DFT results

Ag3CuSe2 in R32 (-1% biaxial strain parallel to (11-20)) was studied in r2SCAN+SOC (remark: doubtful: the gap is so narrow that the bands may be crossed or inverted), where its calculated electronic band gap equals 0.06 eV.